Calculated properties

crystal, space group, theory, net moment [μB per formula unit]
YZr5N6, C2/m, r²SCAN, 0.00